amorphous Mo₀.₅₁W₀.₄₉ | r2SCAN (remark: a learned potential made the glass; some cells are partly ordered) | specific heat capacity in the harmonic approximation at 100 K 0.121 J g⁻¹ K⁻¹ | specific heat capacity in the harmonic approximation at 150 K 0.148 J g⁻¹ K⁻¹ | specific heat capacity in the harmonic approximation at 200 K 0.161 J g⁻¹ K⁻¹ | specific heat capacity in the harmonic approximation at 250 K 0.167 J g⁻¹ K⁻¹ | specific heat capacity in the harmonic approximation at 300 K 0.171 J g⁻¹ K⁻¹ | specific heat capacity in the harmonic approximation at 400 K 0.174 J g⁻¹ K⁻¹
trigonal HfNiAuAl (P3̄m1) | r2SCAN | ρλ product along the least favorable axis 31.2 ×10⁻¹⁶ Ω m²
Pd8Zn (I4/mmm) | r2SCAN | Im ε_inter at ħω = 3 eV 9.8 | Im ε_inter at ħω = 5 eV 5.4
monoclinic Na₂MnCr₂Se₆ (C2/m) | r2SCAN | electric field gradient (EFG) Vzz at sodium nuclei -0.40 ×10²¹ V/m² | EFG asymmetry parameter η at the Na site 0.17 | abs(CQ) for Na 1.02 MHz | highest pure quadrupole resonance frequency of sodium 0.510 MHz | electric field gradient (EFG) Vzz at manganese nuclei -1.18 ×10²¹ V/m² | EFG asymmetry parameter η at the Mn site 0.66
cubic TiTaMoRh(110) slab (F4̄3m), 11.1 Å film | HSEsol+SOC (remark: doubtful: it includes the strain energy of another functional's geometry) | specific surface energy 3.09 J/m^2
rhombohedral Co₂UN₂ (R3̄m) | r2SCAN | magnetic moment 0.92 μB/atom
hexagonal diamond tin (P6₃/mmc), -1.5% biaxial strain in the (0001) plane, other dimensions held | MACE-MPA-0 (machine-learned potential) | strain energy Es 4.458 meV atom⁻¹ | half-trace of the in-plane stress tensor (compression negative) -1.402 GPa
monoclinic zinc oxysulfate (Zn₃O(SO₄)₂) (P2₁/m), electrons as charge carriers | r²SCAN + spin-orbit coupling | thermoelectric power (TEP) at 300 K with doping of 1e+18 per cubic centimetre -393 μV/K | thermoelectric power (TEP) at 300 K with doping of 1e+19 per cubic centimetre -203 μV/K | thermoelectric power (TEP) at 300 K with doping of 1e+20 per cubic centimetre -63 μV/K